Within r²SCAN, Ga4NiCuS8 in P-4, No. 81 is found to have a magnetic moment of 0.00 μB per formula unit.